First-principles data

HSE gives ScBi₂AlO₆ [R3] a calculated bandgap of 2.75 eV.